r2SCAN gives CoAg5 (space group Cmmm, no. 65) (remark: not the ground state) a D_calc of 10.03 g cm⁻³, a mean nearest-neighbor separation of 2.805 Å, an a of 3.921 Å, a b-axis lattice constant of 12.28 Å, a unit-cell parameter c of 4.115 Å and a mean bond length between the Co site and its 12 nearest neighbours of 2.840 Å.
r2SCAN gives SmAuAs2 (space group Pnma, no. 62) a D_calc of 9.66 g cm⁻³, an energy relative to the most stable decomposition products of 56 meV atom⁻¹ and a total density of states (TDOS) at EF of 0.11 per eV per atom.
HSE06 gives Rb2LiAlF6 (space group Fm-3m, no. 225) a D_calc of 3.928 g cm⁻³, a mean nearest-neighbor separation of 2.086 Å, an a of 8.139 Å and a mean bond length between the Al site and its 6 nearest neighbours of 1.836 Å.
r²SCAN+rVV10 predicts that non-crystalline Ta-Te-O (cation ratio Ta:Te = 45:55) (remark: a learned potential made the glass) has a material density of 6.25 g cm⁻³.
r²SCAN+rVV10 gives amorphous Ti74Al26 oxide (remark: a learned potential made the glass) a material density of 3.804 g cm⁻³, an E of 143.016 GPa, a mean cationic coordination number ⟨CN⟩ of 5.505, a mean bond length of 1.923 Å and a formation energy relative to the pure elements of -3.274 eV/atom.
r2SCAN predicts that ScNi4P2 (space group R-3m, no. 166) has a D_calc of 6.56 g cm⁻³, an energy relative to the most stable decomposition products of 125 meV atom⁻¹, a crystal binding energy relative to isolated atoms of 4.92 eV/atom and a total density of states (TDOS) at EF of 0.77 per eV per atom.
r2SCAN predicts that beta-NaFeO2-type magnesium silicon nitride has a D_calc of 3.15 g cm⁻³, an energy relative to the most stable decomposition products of -183 meV atom⁻¹ and a crystal binding energy relative to isolated atoms of 5.36 eV/atom. Measurements on MgSiN2 (Pna21) find a density of 3.12 g/cm³ (X-ray density, X-ray powder diffraction).
r2SCAN predicts that Fe3IrCd (space group Pmma) has a D_calc of 11.07 g cm⁻³, an energy relative to the most stable decomposition products of 89 meV atom⁻¹, a crystal binding energy relative to isolated atoms of 4.48 eV/atom and a total density of states (TDOS) at EF of 0.58 per eV per atom.
r²SCAN+rVV10 predicts that K2NaPuBr6 (space group P21/c, no. 14) has a D_calc of 4.18 g cm⁻³.
r2SCAN gives Ag2ZnSiTe4 (space group I-4, no. 82) a D_calc of 5.69 g cm⁻³, an energy relative to the most stable decomposition products of -7 meV atom⁻¹ and a crystal binding energy relative to isolated atoms of 2.85 eV/atom.
r²SCAN+rVV10 gives Cs5SnBi2P (space group P21/c) a D_calc of 5.12 g cm⁻³, an energy relative to the most stable decomposition products of 33 meV atom⁻¹ and a crystal binding energy relative to isolated atoms of 2.29 eV/atom.
r2SCAN gives Hf6PdGa2 (space group P-62m, no. 189) a D_calc of 12.35 g cm⁻³, a mean nearest-neighbor separation of 2.804 Å, an a of 7.811 Å, a unit-cell parameter c of 3.352 Å and a mean bond length between the Pd site and its 6 nearest neighbours of 2.677 Å.
r2SCAN predicts that Sc5Hf3N8 (space group R-3m, no. 166) has a D_calc of 7.92 g cm⁻³, an energy relative to the most stable decomposition products of -7 meV atom⁻¹, a crystal binding energy relative to isolated atoms of 7.00 eV/atom and a total density of states (TDOS) at EF of 0.20 per eV per atom.
r²SCANh gives La4MgW8O27 (space group P-3c1) a D_calc of 7.87 g cm⁻³ and an energy relative to the most stable decomposition products of 82 meV atom⁻¹.
r2SCAN gives GaAsSe (space group Pnma, no. 62) a D_calc of 4.77 g cm⁻³, an energy relative to the most stable decomposition products of 17 meV atom⁻¹ and a crystal binding energy relative to isolated atoms of 3.23 eV/atom.
r2SCAN gives D022 NbAl3 (space group I4/mmm) a D_calc of 4.59 g cm⁻³, an energy relative to the most stable decomposition products of -79 meV atom⁻¹, a crystal binding energy relative to isolated atoms of 4.79 eV/atom and a total density of states (TDOS) at EF of 0.13 per eV per atom. Experiment gives NbAl3 (DO22, I4/mmm) a density of 4.5 g/cm³ (approximate).
r2SCAN predicts that Y3CoZn2Al3 (space group P-62m, no. 189) has a D_calc of 5.097 g cm⁻³, a mean nearest-neighbor separation of 2.707 Å, an a of 6.961 Å, a unit-cell parameter c of 4.173 Å and a mean bond length between the Co site and its 9 nearest neighbours of 2.670 Å.
r2SCAN gives BaMo2O7 (barium dimolybdate) (space group P-1, no. 2) a D_calc of 4.90 g cm⁻³, an energy relative to the most stable decomposition products of 6 meV atom⁻¹ and a crystal binding energy relative to isolated atoms of 5.80 eV/atom.
r2SCAN gives Ba2Au5Ga2 (space group P4/mmm, no. 123) a D_calc of 10.5 g cm⁻³.
PBEsol predicts that ordered NaCd0.5Zn1.5Al0.5Ga0.5Se4 (space group P1, no. 1) has a D_calc of 4.466 g cm⁻³, a mean nearest-neighbor separation of 2.467 Å, an a of 6.739 Å, a b-axis lattice constant of 7.026 Å, a unit-cell parameter c of 8.505 Å and an average distance from the Se site to its first coordination shell of 2.526 Å.
r2SCAN gives Sr2Pd2Sb (space group Immm, no. 71) a D_calc of 6.73 g cm⁻³, an energy relative to the most stable decomposition products of 46 meV atom⁻¹, a crystal binding energy relative to isolated atoms of 3.75 eV/atom and a total density of states (TDOS) at EF of 0.36 per eV per atom.
r2SCAN gives AuCd-type NbPt a D_calc of 14.7 g cm⁻³.
r²SCAN+rVV10 predicts that non-crystalline Ti-Ta-Bi-O (cation ratio Ti:Ta:Bi = 56:25:19) (remark: a learned potential made the glass) has a material density of 6.061 g cm⁻³, an E of 87.712 GPa, a mean cationic coordination number ⟨CN⟩ of 5.581, a mean bond length of 2.019 Å and a formation energy relative to the pure elements of -2.925 eV/atom.
r²SCAN+rVV10 predicts that NiHfSe4 (space group P2, no. 3) has a D_calc of 7.08 g cm⁻³, an energy relative to the most stable decomposition products of 56 meV atom⁻¹ and a crystal binding energy relative to isolated atoms of 4.62 eV/atom.